When Rb2B9C2N7 in Amm2 (against: water) is calculated with G₀W₀@r²SCAN, the theoretical band gap by G0W0 is 2.72 eV.